DFT results

Compound  Space group  System  Theory  Remark  Result  experiment
IrSc$_{2}$Ge$_{2}$  P4/mbm, no. 127  -  r2SCAN  -  Ge 4p orbital occupancy per atom 3.1; occupied Ge 4p band centre relative to E$_{F}$ -3.60 eV  -
BiCuZr  P4/nmm, no. 129  -  rev-vdW-DF2  -  crystal density 9.31 g cm⁻³; formation energy ΔE$_{cp}$ relative to the most competing phases 234 meV per atom; density of states at the Fermi energy 0.57 per eV per atom  -
SnZn$_{2}$O$_{4}$  Cmmm, no. 65  O$_{i}$  r²SCAN with HSE06 band edges  further charges may be stable  ZPL position for hole capture by a center of charge -2 2.04 eV; relaxation energy E$_{rel}$ (hole capture, initial charge -2) 0.69 eV; mean phonon energy ħω for hole capture at q = -2 55 meV; lower bound on the HR factor for hole capture at charge -2 12.5; classical barrier ΔE$_{b}$ for non-radiative hole capture in the -2 charge state 0.66 eV; peak emission energy E$_{em}$ for hole capture at charge -2 (if radiative) 1.35 eV  -
V$_{2}$Ta$_{2}$BaO$_{11}$  R-3m, no. 166  -  r2SCAN  -  V/N 15.7 Å^3/atom  -
SrGe$_{2}$Se$_{3}$  P-3m1, no. 164  -  LDA  -  elastic Debye temperature θ$_{D}$ 307.5 K  -
MnTiSe4  P2/m  -  r²SCAN+rVV10  -  theoretical band-gap energy 0.00 eV  -
C12H16AgBF4N4O2  P-4  -  r²SCAN+rVV10  -  formation energy per atom -0.48 eV atom⁻¹  -
InZnF$_{6}$  R-3, no. 148  -  r2SCAN  -  first moment of the normalized zinc partial phonon density of states 234 cm-1; first moment of the normalized indium partial phonon density of states 161 cm-1; first moment of the normalized fluorine partial phonon density of states 269 cm-1  -
GdB6  Pm-3m  -  PBE0  -  bulk modulus B 183 GPa  bulk modulus = 190 GPa (single crystal, 298 K, X-ray compression)
GdHBr$_{2}$  P6$_{3}$/mmc, no. 194  same cell size and shape as ErHBr$_{2}$  PBEsol+U+SOC  -  highest spin magnetic moment among all atomic sites 6.833 Bohr magnetons; largest orbital moment magnitude on any atom 0.007 Bohr magnetons  -
V$_{4}$Mn$_{5}$O$_{12}$  C2/c, no. 15  -  HSE06  -  theoretical band-gap energy 1.95 eV  -
Ba$_{3}$As$_{14}$  P2$_{1}$/c, no. 14  -  r2SCAN  -  bulk modulus B 21 GPa  -
In$_{2}$CuPt$_{9}$  P4/mmm, no. 123  -  r2SCAN  -  shear modulus μ 60.3 GPa; elastic modulus (E) 166 GPa; Poisson's ratio (μ) 0.38; crystal density 18.2 g cm⁻³; hydrostatic bulk modulus 227 GPa; universal anisotropy 0.64  -
ordered ZnSe$_{0.4}$Te$_{0.6}$(100) surface  Imm2, no. 44  4.2 Å thin film  LDA  -  E$_{vac}$ − E$_{VBM}$ 5.77 eV  -
CsRb5O2  Amm2  -  r²SCAN+rVV10  -  mean Bader atomic volume of cesium 65.5 Å³; mean Bader atomic volume of rubidium 63.6 Å³; mean Bader atomic volume of oxygen 21.5 Å³  -
SrRaSeTe  R3m, no. 160  -  HISS  -  theoretical lowest direct bandgap 3.306 eV  -
BaSe3  P-421m  at 1.5 GPa  r2SCAN  -  volumetric strain -4.043 %  -
RhSc$_{3}$  Pnma, no. 62  -  r2SCAN  -  ε$_{2}$ at 3 eV excluding the intraband (Drude) term 14; ε$_{2}$ at 5 eV excluding the intraband (Drude) term 6.1  -
double perovskite OsYSr$_{2}$O$_{6}$  -  -  r2SCAN  -  Pugh's ratio B/G 2.10; longitudinal sound velocity v$_{L}$ 6.14 km/s; shear sound velocity 3.31 km/s; v$_{m}$ 3.70 km/s; Debye characteristic temperature 459 K; amorphous limit of the lattice thermal conductivity 1.2 W m⁻¹ K⁻¹  -
Sn$_{2}$Ho$_{2}$O$_{7}$  Fd-3m, no. 227  -  r²SCAN shifted to the HSE06 gap  -  direct-transition absorption onset at α = 10 × 10⁴ cm⁻¹ 5.75 eV; coefficient of direct absorption for 589 nm light 0.00 per μm; theoretical maximum power conversion efficiency of a 0.5 μm thick solar cell from direct absorption 0.0 %  -
cristobalite-like GeSe$_{2}$  I-42d, no. 122  Ga$_{Ge}$, under the most favorable growth conditions for the defect  r²SCAN+rVV10 with HSE06 band edges  -  ΔH$_{f}$ (E$_{F}$ = E$_{VBM}$ + E$_{g}$/2) 0.08 eV  -
BiY$_{2}$O$_{2}$  I4/mmm, no. 139  under uniaxial strain of +1.5% in the [100] direction  r2SCAN  -  lowest optical-branch frequency at the BZ center (negative for an imaginary mode) 56.92 cm-1  -
BiSc(BO3)2  R-3  -  r2SCAN  -  electron mass m* in the basal (ab) plane 1.1 m0; m$_{e}$* along c 1.1 m0  -
V$_{3}$CoS$_{6}$  P6$_{3}$22, no. 182  -  r2SCAN  -  principal EFG component V$_{zz}$ at the Co site 5.05 ×10²¹ V/m²; Co-site field-gradient asymmetry parameter 0.24; size of the Co NMR quadrupolar coupling C$_{Q}$ 51.3 MHz; max. NQR freq. (Co) 10.9 MHz; principal EFG component V$_{zz}$ at the S site 3.27 ×10²¹ V/m²; S-site field-gradient asymmetry parameter 0.81  -
PtSe$_{2}$Br$_{2}$  C2/m, no. 12  -  r²SCAN+rVV10  -  theoretical band-gap energy 0.94 eV  -
Sn6GeSi3  R3m  -  r2SCAN  -  lowest optical-branch frequency at the BZ center (negative for an imaginary mode) 30.96 cm-1  -
NaSn(C$_{2}$O$_{4}$)F·H$_{2}$O  P-1, no. 2  -  r²SCAN+rVV10  -  m*$_{DOS}$ (electrons) 6.4 m0; effective density of states for electrons at T = 300 K 4.1e+20 per cm³; energy difference between the first and second conduction bands 0.20 eV; m$_{h}$* 2.3 m0; hole density-of-states effective mass 2.8 m0; valence-band effective DOS at 300 K 1.2e+20 per cm³  -
Eu3Mn2CmO8  Amm2  -  r²SCAN+U  Two compounds that might be among its lowest competing phases, EuMn2CmO6 (structure by analogy, space group Pmc2_1, with 20 atoms in its primitive cell) and Eu5Cm11O24 (structure by analogy, space group P1, with 40 atoms in its primitive cell), went uncalculated, so the energy above the hull may be too low  formation energy relative to the convex hull 17 meV per atom  -
ZrGeTe4  Cmc21  Zr vacancy  r²SCAN+rVV10 with HSE06 band edges  -  E(0/-2) - E$_{VBM}$ 0.46 eV; E$_{CBM}$ - E(0/-2) 0.29 eV  -
ordered CuGaTe$_{0.5}$S$_{1.5}$  C2, no. 5  CB electrons  HSE06 + SOC  -  peak thermoelectric power factor per relaxation time at 300 K 1.6 ×10¹⁰ W/(m K² s); peak thermoelectric power factor per relaxation time at 600 K 4.5 ×10¹⁰ W/(m K² s); peak thermoelectric power factor per relaxation time at 900 K 12 ×10¹⁰ W/(m K² s)  -
Cu$_{2}$Ir$_{3}$Sr  P6/mmm, no. 191  -  r2SCAN  -  (ρλ)_max (worst transport axis) 38.5 ×10⁻¹⁶ Ω m²  -
Sr6AsP3  P21/c  -  r²SCAN+rVV10  -  As 4s orbital occupancy per atom 1.8; VBM-referenced center of mass of the occupied As 4s partial DOS -8.89 eV; As 4p orbital occupancy per atom 5.0; VBM-referenced center of mass of the occupied As 4p partial DOS -0.76 eV; P 3p orbital occupancy per atom 4.9; VBM-referenced center of mass of the occupied P 3p partial DOS -0.75 eV  -